When half-Heusler MnPtSn in No. 216 is calculated with r2SCAN+rVV10, the cell volume V is 235.6 Å³ and the number of atoms in the cell is 12.
We ran SevenNet-0 (machine-learned potential) on TaWN2 in P31m (remark: doubtful: it relaxed to a cell whose proportions differ from the given one's by over 8%) and found that its cell volume V (Z = 3) is 134.1 Å³ and its volume per atom is 11.18 Å³.
When PbSe in No. 63 is calculated with rVV10, the cell volume V is 234.3 Å³ and the number of formula units Z is 4.
When MnZnP2O7 in No. 5 is calculated with DFT-PBEsol, the cell volume V is 242.4 Å³ and the number of atoms in the cell is 22.
When Ti3IrCu2 in No. 65 is calculated with DFT-r2SCAN, the cell volume V (12 atoms) is 173.4 Å³.
When fluorite-type NiSi2 is calculated with DFT-r2SCAN, the cell volume V (Z = 4) is 157.2 Å³ and the volume per atom is 13.10 Å³.
When Co3MoN4 in No. 121 is calculated with DFT-r2SCAN, the cell volume V is 174.2 Å³ and the number of formula units Z is 2.
We ran DFT-r2SCAN on NiPt3 in No. 59 and found that its cell volume V is 115.3 Å³, its number of atoms in the cell is 8 and its volume per atom is 14.41 Å³.
When CsCo3O6 in No. 12 is calculated with DFT-r2SCAN, the cell volume V (Z = 2) is 286.4 Å³.
We ran DFT-PBEsol on CrN in I4/mmm and found that its cell volume V (4 atoms) is 33.88 Å³ and its volume per atom is 8.469 Å³.
When NbBr5 in P-1 is calculated with HSEsol, the cell volume V is 392.4 Å³ and the number of formula units Z is 2.
We ran TM on MgScAuPt in No. 99 and found that its cell volume V is 69.67 Å³, its number of atoms in the cell is 4 and its volume per atom is 17.42 Å³.
We ran PET-MAD-S 1.6 (machine-learned potential) on Ga2Se3 in No. 109 and found that its cell volume V is 557.9 Å³, its number of formula units Z is 4 and its volume per atom is 27.90 Å³.
When Bi2CN2O2 in No. 164 is calculated with DFT (LDA), the cell volume V is 107.8 Å³ and the number of atoms in the cell is 7.
We ran r2SCAN+rVV10 on C8H10CuN8O6 in No. 2 and found that its cell volume V (33 atoms) is 319.4 Å³.
We ran DFT-r2SCAN on CdSb2O4 in No. 135 and found that its cell volume V is 500.4 Å³ and its number of atoms in the cell is 28.
We ran optB86b-vdW on YSc2 in No. 166 and found that its cell volume V (hexagonal axes) is 234.8 Å³ and its number of atoms in the cell is 9.
We ran SevenNet-0 (machine-learned potential) on R-Nb2O5 in C2/m and found that its cell volume V is 205.7 Å³ and its number of formula units Z is 2.
We ran DFT-r2SCAN on MnFe3 in No. 25 and found that its cell volume V (4 atoms) is 51.28 Å³.
We ran DFT-PBEsol on Nb2Ru5 in No. 166 and found that its cell volume V (hexagonal axes, Z = 3) is 305.5 Å³.
When BaLaAl4 in F-43m is calculated with DFT-r2SCAN, the cell volume V (24 atoms) is 569.5 Å³.
We ran PET-OMat-S (machine-learned potential) on VRh in P4/mmm and found that its cell volume V is 27.40 Å³ and its number of formula units Z is 1.
When Sr in Fm-3m is calculated with r2SCAN+D4, the cell volume V (4 atoms) is 226.6 Å³.
We ran DFT-HSE06 on SrSc2O4 in No. 40 and found that its cell volume V is 486.4 Å³ and its number of formula units Z is 4.